First-principles data

crystal & space group & method & result \\
\hline
barium rhodium ruthenium oxide BaRhRuO6 & P312, No. 149 & r2SCAN & rms displacement along one axis at 298 K (Ba) 0.101 Å; rms displacement along one axis at 298 K (Rh) 0.077 Å; rms displacement along one axis at 298 K (Ru) 0.077 Å; rms displacement along one axis at 298 K (O) 0.103 Å \\
Ge & P43212 & r2SCAN & rms displacement along one axis at 298 K (Ge) 0.087 Å \\
Ca2ZrO4 & Pbam & r2SCAN & rms displacement along one axis at 298 K (Ca) 0.074 Å; rms displacement along one axis at 298 K (Zr) 0.062 Å; rms displacement along one axis at 298 K (O) 0.076 Å \\
β-indium sulphide & - & r2SCAN & rms displacement along one axis at 298 K (In) 0.112 Å; rms displacement along one axis at 298 K (S) 0.103 Å \\
ω-hafnium metal & - & r2SCAN & rms displacement along one axis at 298 K (Hf) 0.072 Å \\
layered antiperovskite Li7O2Br3 & I4/mmm & r2SCAN & rms displacement along one axis at 298 K (Li) 0.143 Å; rms displacement along one axis at 298 K (O) 0.093 Å; rms displacement along one axis at 298 K (Br) 0.113 Å \\
yttrium silver gold oxide Y2AgAuO4 & P-6m2, No. 187 & r2SCAN & rms displacement along one axis at 298 K (Ag) 0.139 Å; rms displacement along one axis at 298 K (Y) 0.091 Å; rms displacement along one axis at 298 K (Au) 0.104 Å; rms displacement along one axis at 298 K (O) 0.090 Å \\
Ag2NiF4 & Pbam & r²SCAN+U & rms displacement along one axis at 298 K (Ag) 0.129 Å; rms displacement along one axis at 298 K (Ni) 0.094 Å; rms displacement along one axis at 298 K (F) 0.122 Å \\